1. TiNiRhCu in F-43m: r2SCAN nearest neighbours (Ni–Cu) 2.55 Å, nearest neighbours (Ti–Ni) 2.55 Å, nearest neighbours (Ti–Rh) 2.55 Å